Simulation summary

DFT (PBEsol) gives tetragonal YRh₂PtB (P4/mmm) (remark: doubtful) an electrical resistivity at 300 K of 14 μΩ-cm.
DFT (r2SCAN) gives trigonal In₂AlP₃ (P-3m1) ((0001)-plane biaxial strain: -1%) an electrical resistivity at 300 K of 56 μΩ-cm.
PBEsol + SOC gives tetragonal RhAuZn₂ (P4/mmm) an electrical resistivity at 300 K of 8 μΩ-cm.
DFT (PBEsol) predicts that monoclinic NbSe₃ (P2₁/m) has an electrical resistivity at 300 K of 250 μΩ-cm.
DFT (r2SCAN) predicts that cubic Zr₃Cu₂Zn (Fd-3m) has an electrical resistivity at 300 K of 240 μΩ-cm.
DFT (r2SCAN) predicts that HfIr2Ga (I4/mmm) has an electrical resistivity at 300 K of 10 μΩ-cm.
DFT (r2SCAN) predicts that B2 TiOs has an electrical resistivity at 300 K of 4 μΩ-cm.